First-principles data

## Sr₂Re₆S₁₁ in No. 167, calculated at 600 K
DFT (r2SCAN) results
cubic anharmonic force as a percentage of the harmonic force at classical thermal displacements: 17
percent of heat-carrying phonon scattering due to four-phonon processes: 22
tunnelling contribution as a percentage of thermal conductivity: 17

## SrSc₂In₃ in No. 123
DFT (r2SCAN) results
shear modulus: 25.4 GPa
Young's modulus: 65.6 GPa
Poisson ratio (ν): 0.29
crystallographic density Dx: 5.66 g cm⁻³
bulk modulus −V(∂P/∂V): 52.5 GPa
universal elastic anisotropy index: 3.6

## TaRu₃ in No. 221
PBEsol+DMFT at 600 K with a fixed double counting, paramagnetic results
Eg (DMFT, paramagnetic): 0.0 eV
DMFT mass enhancement: 1.17
γ_DMFT per f.u.: 11.4 mJ/(mol K²)
largest equal-time local moment ⟨m_z²⟩^(1/2) from dynamical mean-field theory (DMFT): 1.54 μ_B
largest long-lived local moment along one axis in paramagnetic DMFT: 0.16 μ_B

## Ba₂WO₃F₄ in No. 9
r2SCAN shifted to the HSE06 gap results
direct absorption edge (α = 1 μm⁻¹): 5.32 eV
calculated absorption edge offset above Eg: 0.00 eV
direct absorption edge (α = 10 μm⁻¹): 5.65 eV
direct-transition absorption coefficient α(589 nm): 0.00 per μm
ideal solar cell efficiency for a 0.5 μm thick absorber with direct absorption only: 0.0 %

## Mn3Al2Si3O12 in Ia-3d
r2SCAN+U results
remark: the magnetic order is undecided
net magnetization: 0.00 μB per atom

## C₁₀H₁₀Br₄I₂N₂O₂U in No. 2
r2SCAN+rVV10 results
hole band mass in a direction inclined at 8° to [001]: 6.1 m0
mh* (15° from a*): 20 m0
hole effective mass mh* at 7° from the b* axis: 23 m0

## Ba₂ZrVO₆ in No. 139
r2SCAN+U results
rms atomic displacement of barium per Cartesian direction at 298 K: 0.073 Å
rms atomic displacement of zirconium per Cartesian direction at 298 K: 0.057 Å
rms atomic displacement of vanadium per Cartesian direction at 298 K: 0.060 Å
rms atomic displacement of oxygen per Cartesian direction at 298 K: 0.080 Å

## CsBeScSe3 in Cmcm
diffusion Monte Carlo on cohesion (with LDA's fixed nodes) results
DMC cohesive energy: 4.22 eV atom⁻¹

## Sn₂VF₆ in No. 12
hybrid DFT (HSE06) results
calculated Eg (1L): 2.46 eV

## BaSrSiS4 in P21/m
r2SCAN+rVV10 results
net magnetization: 0.00 μB per atom

## Zr₂Ni₉Cu in No. 123
DFT (r2SCAN) results
density of states at the Fermi level: 0.53 per eV per atom

## CoPSe in No. 61, (001) surface plane, top layer Se, then Co, from the bulk band edges
DFT (r2SCAN) results
surface IP: 5.28 eV